Simulation summary

- orthorhombic InS2Y4 [Cmcm], (001) face, terminated by half a layer of YIn, with Y beneath: r2SCAN+rVV10 surface energy 1.33 J/m²
- ZrFeAl5 [P4/mmm]: r2SCAN avg. Bader vol. (Zr) 16.0 Å³, avg. Bader vol. (Fe) 29.8 Å³, avg. Bader vol. (Al) 13.5 Å³
- rhombohedral FeMg2O6Ru [R3]: r2SCAN+U elastic modulus c15 5.4 GPa
- RhPdAl2 [P4/mmm]: r2SCAN C_abs/V of a small sphere in water (400–700 nm) 29 μm²/μm³, C_abs/V of a small sphere in water (700–1350 nm) 6.7 μm²/μm³
- trigonal Ag2S6ScTi2 [P-31m]: r2SCAN EFG V_zz (Ti) -0.80 ×10²¹ V/m², EFG asymmetry parameter η at the Ti site 0.00, Ti quadrupolar coupling magnitude 4.77 MHz, highest NQR transition frequency for Ti 1.02 MHz, EFG V_zz (S) -2.86 ×10²¹ V/m², EFG asymmetry parameter η at the S site 0.31
- A-site-ordered perovskite Cu3ErFe4O12: r2SCAN+U avg. Bader vol. (Er) 12.3 Å³, avg. Bader vol. (Cu) 9.2 Å³, avg. Bader vol. (Fe) 7.2 Å³, avg. Bader vol. (O) 10.9 Å³
- hexagonal Cu3Sc2Zn [P63/mmc]: r2SCAN imaginary part of the interband dielectric function at 0.5 eV 91, imaginary part of the interband dielectric function at 0.75 eV 64, imaginary part of the interband dielectric function at 1 eV 37, imaginary part of the interband dielectric function at 1.25 eV 30, imaginary part of the interband dielectric function at 1.5 eV 20, imaginary part of the interband dielectric function at 2 eV 16
- Ag2SiP2 [I-42d]: r2SCAN average on-site IFC (Ag) 53 N/m, average on-site IFC (Si) 235 N/m, average on-site IFC (P) 189 N/m
- rhombohedral CoIr2Pd [R-3m]: r2SCAN Pd quadrupolar coupling magnitude 47.1 MHz, highest NQR transition frequency for Pd 14.1 MHz
- tetragonal Ir5MgTa4 [P4/mmm]: r2SCAN elastic modulus c11 357 GPa, elastic modulus c12 192 GPa, elastic modulus c13 178 GPa, elastic modulus c33 346 GPa, elastic modulus c44 128 GPa, elastic modulus c66 68.7 GPa
- AgSbTe2 [Amm2], on the lattice of AuSbTe2: PBEsol electronic density of states near the Fermi level (within about 0.2 eV) 0.422 states/eV per atom, average Fermi velocity 6.891 10⁵ m/s
- tetragonal Al2GeN4Zn [I-42m]: a fit to the RPA's screening (on r2SCAN's bands) screening parameter 1.42 Å⁻¹
- tetragonal GaLaNb [P4/nmm]: r2SCAN ρλ along the worst axis 44.2 ×10⁻¹⁶ Ω m²
- rock salt CaS: OFR2 zone-center transverse-optic mode frequency ω_TO 235 cm-1; vs lab value: zone-centre TO phonon 229 cm⁻¹
- PrTm3S6 [P21/m]: r2SCAN shear modulus G 39.5 GPa, modulus of elasticity in tension 102 GPa, Poisson's ratio ν 0.29, calculated density 6.06 g/cm^3, modulus of hydrostatic compression 80.1 GPa, Ranganathan–Ostoja-Starzewski anisotropy index 0.21
- tetragonal Pd15VZn4 [P4/mmm]: r2SCAN formation enthalpy -0.32 eV/atom
- titanium carbide (100) grown on rhombohedral copper aluminum oxide (11-20): r2SCAN+rVV10 minimum distance across the interface d_min 2.17 Å, interface dipole potential step ΔV 0.145 eV
- amorphous SiO2, Bi on Si's site: HSE06 (remark: this method missed its lab check; a learned potential made the glass; HSE06 spreads holes too much in silica) standard deviation of the vertical +1 → 0 trap level above the valence band edge, taken over sites 1.62 eV, standard deviation of the vertical 0 → +1 trap level above the valence band edge, taken over sites 0.19 eV, standard deviation of the vertical 0 → -1 trap level above the valence band edge, taken over sites 0.45 eV, standard deviation of the vertical -1 → 0 trap level above the valence band edge, taken over sites 0.17 eV, standard deviation of the vertical -2 → -1 trap level above the valence band edge, taken over sites 0.62 eV
- rhombohedral FeK2O6Se2 [R-3m]: HSE06 (remark: doubtful: it includes the strain energy of another functional's geometry) formation enthalpy -1.38 eV/atom
- rhombohedral Ce3K3Se8Th [R-3m]: r2SCAN+rVV10 in-plane (ab) electron effective mass 12 mₑ
- orthorhombic CaO8Pu2Sc [Pmmn]: r2SCAN magnitude of the O spin magnetic moment with spin-orbit coupling 0.09 μ_B, total spin magnetization with SOC 4.73 μB per formula unit
- monoclinic SSe2Ti [P21/m], (001) face: r2SCAN+rVV10 surface energy 0.19 J/m²
- monoclinic La2MnO6 [C2/c]: r2SCAN+U (remark: without LO-TO splitting) highest-frequency Γ mode without LO–TO splitting 908 cm-1
- Ag2HgGeTe2Se2 [Fmm2], (010) surface, ending in Te over 2 Ag: r2SCAN+rVV10 E_vac − E_F 5.28 eV